First-principles data

La₂ZnGa (Fm3̄m) by r²SCAN → E_f -0.49 eV per atom